Calculated properties

DFT (r2SCAN) gives Ce3LiS4 (space group Pm-3m) a unit-cell volume of 190.0 Å³ and a number of formula units Z of 1.